BaFeMo2O8 (C2/m)
functional: r2SCAN+U
m* of holes at 10° from the a-axis: 18 m_0
m*_h,b: 25 m_0

monoclinic ordered La3BiTe1.5S0.5 (C2/m)
functional: r2SCAN+rVV10
atomic volume: 33.2 Å³/atom

hexagonal Ru7W (P-6m2)
functional: DFT-r2SCAN
elastic shear modulus: 198 GPa
E: 496 GPa
Poisson coefficient: 0.25
ρ_calc: 13.4 g/cc
incompressibility K: 336 GPa
elastic anisotropy index Aᵁ: 0.02

ZrPtCuAl (F-43m)
functional: EAM (force field)
lowest ω_opt(Γ) (< 0 if imaginary): 121.7 cm⁻¹

PdTe0.25Bi0.75 (P63/mmc), random mixed crystal
functional: DFT-r2SCAN
ΔH_mix: -6.2 meV/atom
ΔH_mix/[x(1 − x)]: -0.066 eV per shared site
ρ_calc: 10.94 g/cc
excess volume over the linear Vegard interpolation between end members: 0.0 %

sidorenkite (Na3MnCO7P)
functional: r2SCAN+U
magnetic moment per atom: 0.00 μB/atom

rhombohedral MoBe2RbF8 (R-3)
functional: r2SCAN+U
effective mass of electrons: 45.00 m_0

rhombohedral Sn2Cu4S5 (R-3m)
functional: DFT-HSE06
calculated energy band gap: 0.00 eV

Tl2PbPaBr8 (P2/m)
functional: DFT-HSE06
calculated energy band gap: 3.21 eV

tetragonal Sn2Rh2Ca (P4/nmm)
functional: DFT-r2SCAN
C11: 133 GPa
C12: 82.8 GPa
C13: 95.9 GPa
C33: 144 GPa
C44: 22.6 GPa
C66: 38.1 GPa

cubic AgIrEuH6 (F-43m)
functional: DFT-r2SCAN
highest-frequency H NQR line: 0.062 MHz

tetragonal ordered CsAl0.5Ga0.5F4 (I4/mmm)
functional: DFT-HSE06
calculated energy band gap: 8.52 eV

Cu5ZnAl4 (P4/mmm)
functional: DFT-r2SCAN
ρ_calc: 6.38 g/cc

trigonal PtRh2Ba6 (P-31m)
functional: DFT-r2SCAN
net spin moment with SOC: 0.92 μB per formula unit

orthorhombic Hg2LiI (Cmcm)
functional: r2SCAN+rVV10
solar absorptivity of the opaque material: 55 %
T_vis of a 10 nm film: 42 %
width of the energy range where the principal components of Re ε differ in sign: 0.66 eV
mean interband ε″ (800–2500 nm): 6.5

orthorhombic GaRh2La2 (Cmce)
functional: DFT-r2SCAN
superconducting pairing gap: 1.6 meV
relative spread of SC gap values: 42 %
London penetration length: 97 nm
coherence length: 17 nm
phonon-enhanced Sommerfeld coefficient: 24 mJ/(K² mol of formula units)
density of states at the Fermi level for both spins: 0.83 per eV per atom

tetragonal RuBaP (P4/nmm)
functional: r2SCAN+rVV10
remark: metallic, and in good metals electrons carry most of the heat
electronic part of the thermal conductivity (WF law, r2SCAN, 300 K): 16 W/m-K
bulk modulus divided by modulus of rigidity: 2.01
longitudinal sound velocity: 3.52 km/s
shear sound velocity: 1.93 km/s
mean sound velocity v_m: 2.15 km/s
T_D: 213 K
amorphous limit of the lattice thermal conductivity: 0.46 W/m-K

orthorhombic EuTlBr3 (Cmcm)
functional: r2SCAN+rVV10
effective density of states in the valence band at 300 K: 3.2e+21 per cm³
separation of the two highest valence bands in the VBM spin channel: 0.00 eV

BeIn2Cl4 (I-42m)
functional: r2SCAN+rVV10 shifted to the HSE06 gap
refractive index n (λ → ∞): 3.19
ε_inf: 10.2
optical birefringence (λ → ∞): 2.435
birefringence at 589 nm: 0.333
absorption threshold for vertical transitions at α = 1 μm⁻¹: 0.58 eV
calculated absorption threshold measured from the band-gap energy: 0.00 eV

trigonal Bi2YLi3 (P-3m1)
functional: DFT-r2SCAN
interband part of Im ε(ω) at a photon energy of 3 eV: 15
interband part of Im ε(ω) at a photon energy of 5 eV: 10

(10-12)-oriented hexagonal Ti4CAs3 surface (P63/mmc)
functional: DFT-r2SCAN
E_vac − E_F: 4.10 eV

Mn3Pd3Au2 (Cmmm)
functional: DFT-r2SCAN
Drude plasma energy ħΩ_p: 3.98 eV
root-mean-square Fermi velocity: 6.84 ×10⁵ m/s
resistivity–mean free path product (ρλ): 22.6 ×10⁻¹⁶ Ω m²
minimum plasma energy ħω_p: 3.68 eV
maximum plasma energy ħω_p: 4.16 eV
product of resistivity and electron mean free path along the most favourable axis: 20.4 ×10⁻¹⁶ Ω m²

L10 ZnPd (P4/mmm)
functional: DFT-r2SCAN
λ_ep: 0.18
percentage of the electron-phonon coupling constant λ from the three lowest branches: 74 %
superconducting critical temperature T_c: 0.00 K
anisotropic T_c: 0.00 K
phonon-enhanced Sommerfeld coefficient: 1.1 mJ/(K² mol of formula units)
density of states at the Fermi level for both spins: 0.20 per eV per atom

monoclinic TaCeSr2O6 (P21/c)
functional: r2SCAN+U
average net Bader charge per Sr atom: 1.61 e
average net Bader charge per Ce atom: 2.09 e
average net Bader charge per Ta atom: 3.01 e
average net Bader charge per O atom: -1.39 e